{"formula": "Zn4PtSc", "sg": "P6/mmm", "xc": "r2SCAN meta-GGA", "states at the Fermi level per eV per atom of its element (Sc 3d)": 1.17, "states at the Fermi level per eV per atom of its element (Pt 5d)": 0.22, "states at the Fermi level per eV per atom of its element (Zn 3d)": 0.012}
{"formula": "NbNaKOF5", "sg": "Pna2_1", "xc": "r2SCAN meta-GGA", "field gradient Vzz (K) [×10²¹ V/m²]": -1.50, "field gradient's asymmetry (K)": 0.75, "quadrupole coupling size (K) [MHz]": 2.19, "highest NQR line (K) [MHz]": 1.19, "field gradient Vzz (Na) [×10²¹ V/m²]": -0.60, "field gradient's asymmetry (Na)": 0.60}
{"formula": "Cd4NaP3", "sg": "R-3m", "xc": "r2SCAN meta-GGA", "field gradient Vzz (Na) [×10²¹ V/m²]": 0.00}
{"formula": "FeLaN3", "sg": "C2/m", "xc": "r2SCAN meta-GGA", "mean spins with what they induce (Fe) [μB]": 1.22}
{"formula": "CuNa2AsS4", "sg": "I-4", "xc": "r2SCAN meta-GGA", "nearest neighbours (As–S) [Å]": 2.20, "nearest neighbours (Cu–S) [Å]": 2.28, "nearest neighbours (Na–S) [Å]": 2.74}
{"formula": "Ga2GeO5", "sg": "Cmcm", "case": "mobile holes (h⁺)", "xc": "r2SCAN+SOC", "Seebeck coefficient at 600 K (doping 1e+18 per cm³) [μV/K]": 758, "Seebeck coefficient at 600 K (doping 1e+19 per cm³) [μV/K]": 560, "Seebeck coefficient at 600 K (doping 1e+20 per cm³) [μV/K]": 363, "Seebeck coefficient at 600 K (doping 1e+21 per cm³) [μV/K]": 179}
{"formula": "TiTa6C7", "sg": "R-3m", "xc": "r2SCAN meta-GGA", "density of states within about 0.4 eV of the Fermi level [states/eV per atom]": 0.295}
{"formula": "CrB deposited on GaAs(100)", "xc": "r2SCAN meta-GGA", "interface energy [J/m²]": 2.17}
{"formula": "Ge3Cl8", "sg": "F-43c", "xc": "HSE06+D3(BJ)", "mean electron effective mass [electron masses]": 1.04}
{"formula": "Sn3Ni4Y2Mg", "sg": "P-4m2", "case": "in the MgY2Ni4Ge3 lattice", "xc": "OFR2", "density of states within about 0.2 eV of the Fermi level [states/eV per atom]": 0.583}
{"formula": "AuPd7As2", "sg": "I4/mmm", "xc": "r2SCAN meta-GGA", "formation energy [eV per atom]": -0.3}
{"formula": "I4/mmm MoSi2(001) on P213 RuSi(100)", "xc": "r2SCAN+rVV10", "remark": "this method failed a lab check: work of separation", "work of separation [J/m²]": 4.11}
{"formula": "HfScN2", "sg": "R-3m", "xc": "G₀W₀@r2SCAN", "lifetime of electrons at 2 eV by G0W0 [fs]": 6.8, "inelastic mean free path of electrons at 2 eV by G0W0 [nm]": 5.7, "inelastic mean free path of electrons at 5 eV by G0W0 [nm]": 0.6, "lifetime of holes at 2 eV by G0W0 [fs]": 5.5, "inelastic mean free path of holes at 2 eV by G0W0 [nm]": 4.3}
{"formula": "SnNi3Ge2", "sg": "P6/mmm", "xc": "DFT-LDA", "bulk modulus [GPa]": 159}
{"formula": "Cu3Mo2O8(OH)2", "sg": "P-1", "xc": "r2SCAN+U", "remark": "the magnetic order is undecided", "net magnetic moment [μB per atom]": 0.2}
{"formula": "manganese germanium diphosphide", "sg": "I-42d", "case": "at the r2SCAN geometry", "xc": "G₀W₀@r2SCAN with spin-orbit coupling", "theoretical band gap [eV]": 1.6}
{"formula": "CuNa3K3Br8", "sg": "C2/m", "xc": "r2SCAN+U+rVV10", "electrons per atom (filled shells, K 3p)": 6.0, "band centre from the valence band top (filled shells, K 3p) [eV]": -11.98, "electrons per atom (filled shells, Cu 3d)": 9.4, "band centre from the valence band top (filled shells, Cu 3d) [eV]": -3.22, "electrons per atom (filled shells, Br 4p)": 5.7, "band centre from the valence band top (filled shells, Br 4p) [eV]": -1.19}
{"formula": "TaUYb2O6", "sg": "C2/m", "xc": "r2SCAN+U", "formation energy [eV per atom]": -3.2}
{"formula": "Ir4La3Ge4", "sg": "Immm", "xc": "r2SCAN meta-GGA", "unscreened plasma energy of free electrons [eV]": 2.85, "least unscreened plasma energy over polarisations [eV]": 2.09, "lowest plasmon [eV]": 14.56, "sunlight absorbed by an opaque piece [%]": 48, "daylight through a 10 nm film [%]": 29, "width of hyperbolic range [eV]": 0.00}
{"formula": "V5RbSe8", "sg": "C2/m", "xc": "r2SCAN meta-GGA", "log moment slope with log volume": 0.26, "hydrostatic bulk modulus [GPa]": 52.3}
{"formula": "CaZr0.25Rh0.75O3", "sg": "Pnma", "case": "random alloy", "xc": "r2SCAN meta-GGA", "mean sizes of spin moments in atomic spheres (Rh) [μB]": 0.50, "mean sizes of spin moments in atomic spheres (O) [μB]": 0.09}
{"formula": "IrRu5Nb2", "sg": "Pbam", "case": "Mössbauer signal from 193Ir nuclei", "xc": "r2SCAN meta-GGA", "isomer shift against Ir metal (Ir) [mm/s]": 1.30}
{"formula": "Sc3Ag4Al2", "sg": "C2/m", "xc": "r2SCAN meta-GGA", "mean Bader charge (Sc) [e]": 1.53, "mean Bader charge (Ag) [e]": -1.43, "mean Bader charge (Al) [e]": 0.56}
{"formula": "Cd3HgS4", "sg": "P1", "case": "neutral Cd vacancy (site 6 of 6), 32-atom cell, from the pure elements", "xc": "r2SCAN meta-GGA", "formation energy [eV]": 4.5}
{"formula": "Er2TeO6", "sg": "P4_2/mnm", "xc": "r2SCAN meta-GGA", "density [g/cm³]": 7.76, "energy above competing phases [meV/atom]": 65}
{"formula": "P-3m1 Ag2F(10-10) on P63/mmc InSe(0001)", "xc": "r2SCAN+rVV10", "remark": "this method failed a lab check: work of separation", "work of separation [J/m²]": 0.52}
{"formula": "KInBr3", "sg": "P-3", "case": "Se on Br's site, site 6g at 0.09 0.39 0.12, in the growth that favours it most", "xc": "r2SCAN+rVV10 with HSE06 band edges", "formation energy with Fermi level in mid gap [eV]": 1.15}
{"formula": "CrP2O7", "sg": "P2_1", "xc": "r2SCAN+U", "electron density of states mass [m_e]": 4.8, "effective density of conduction states at 300 K [per cm³]": 2.6e+20, "distance to the next conduction band of its spin [eV]": 0.00, "distance to the conduction bottom of the other spin [eV]": 1.92, "hole mass [m_e]": 5.9, "hole density of states mass [m_e]": 8.4}
{"formula": "SnIn2CaO6", "sg": "R3", "case": "evaluated at temperature T = 300 K", "xc": "r2SCAN meta-GGA", "cubic forces at classical thermal displacements percent of harmonic": 16, "four phonon percent of heat carrying phonons scattering": 4, "tunnelling percent of conductivity": 3}
{"formula": "Fe6Mn", "sg": "P-6m2", "xc": "r2SCAN meta-GGA", "volume [Å³ per atom]": 12}
{"formula": "magnesium metavanadate", "sg": "P2_1", "xc": "HSE06 hybrid DFT", "theoretical band gap [eV]": 2.8}
{"formula": "BiTeO4", "sg": "Cc", "case": "mobile holes (h⁺)", "xc": "HSE06+SOC", "highest power factor over relaxation time (300 K) [×10¹⁰ W/(m K² s)]": 16, "highest power factor over relaxation time (600 K) [×10¹⁰ W/(m K² s)]": 21, "highest power factor over relaxation time (900 K) [×10¹⁰ W/(m K² s)]": 24}